Calculations on BiMn2O5 in Pbam with vdW-DF2 yield a G (polycrystalline average) of 64.2 GPa, an orientation-averaged Young's modulus of 164 GPa, a ν (polycrystalline) of 0.281, a C11 of 147 GPa, a C12 of 94.5 GPa and a C13 of 71.7 GPa.
Calculations on rhombohedral perovskite AlBiO3 (+2% biaxial strain in the (10-10) plane) with evGW0@PBEsol (remark: doubtful: the step to a band edge, which was taken from another method's bands, may not hold here) yield a calculated bandgap energy of 4.02 eV.
Calculations on Ga3Sc4Sn in Imm2 with r2SCAN meta-GGA yield a modulus of elasticity in shear of 49.6 GPa, an E of 124 GPa, a Poisson's ratio of 0.25, a mass per unit volume of 5.04 g/cm³, a bulk modulus of 81.0 GPa and a universal anisotropy index (5G_V/GR + KV/KR − 6) of 0.57.
With r2SCAN meta-GGA, we obtain for CuS4Ta2 in Pmc21 a bulk modulus K of 96 GPa.
Calculations on MnSnS3 in Pnma with r²SCAN+rVV10 yield a magnetic moment at the Mn site of 3.11 μ_B.
With r2SCAN meta-GGA, we obtain for AgCa2Ge2 in P4/mbm an atomic volume of 23.0 Å^3/atom.
Calculations on a N_Se center in CaGa2Se4 in Fddd (site 32h at 0.0 0.09 0.25) with r²SCAN with HSE06 band edges (remark: further charges may be stable) yield a photoluminescence linewidth at 300 K for recombination of a conduction-band electron with the defect in charge state 0 of 0.46 eV.
Calculations on the (100) surface of La2NBi in P4/nmm (7.2 Å film) with BLYP yield a surface electron affinity χ of 2.14 eV.